First-principles data

formula & symmetry & functional & result \\
\hline
Ag2WBr6 & R-3 & r2SCAN+rVV10 & cell volume V (hexagonal axes, Z = 3) 720.9 Å³ \\
ScTiRh & P-62m & DFT (LDA) & cell volume V 153.4 Å³; number of formula units Z 3 \\